HSE predicts that Nb3Ru2Mo (Amm2) has a conventional cell volume (Z = 2) of 190.5 Å³.

PET-OMat-S (machine-learned potential) predicts that AgHg2AlS4 (Ama2) has a volume of the conventional unit cell (32 atoms) of 783.2 Å³.

r²SCAN predicts that MgTaIr2 (Fm-3m) has a cell volume (Z = 4) of 248.3 Å³ and a volume per atom of 15.52 Å³.

rVV10 gives SnPb3Se2Te2 (Pm) a unit cell volume of 265.7 Å³ and a number of atoms in the cell of 8.

rev-vdW-DF2 gives Sc2SeTe2 (R-3m) a cell volume V (hexagonal axes) of 403.9 Å³ and a number of formula units Z of 3.

DFT-LDA predicts that CdHg3Se2Te2 (Cmm2) has a unit cell volume of 493.5 Å³, a number of atoms in the cell of 16 and a volume per atom of 30.84 Å³.

r2SCAN+D3(BJ) gives ZrS2 (P63mc) a unit-cell volume (6 atoms) of 137.8 Å³.

r2SCAN+rVV10 predicts that AgGeSb2Te5 (P3m1) has a volume of the unit cell of 263.5 Å³, a number of formula units Z of 1 and a volume per atom of 29.28 Å³.

DFT-LDA predicts that half-Heusler YNiSb has a unit-cell volume (Z = 4) of 240.6 Å³.

r²SCAN gives ScNb3C2P2 (P3m1) a volume of the conventional unit cell of 111.8 Å³ and a number of formula units Z of 1.

r²SCAN gives GaP3N6 (Fdd2) a unit cell volume (80 atoms) of 868.8 Å³.

r²SCAN gives Sc3AuN (Pm-3m) a unit cell volume of 84.20 Å³ and a number of atoms in the cell of 5.